First-principles data

At the r2SCAN+D3(BJ) level, ordered In₀.₅Ga₀.₅At₃ in C2 shows a volume of the unit cell (16 atoms) of 659.5 Å³.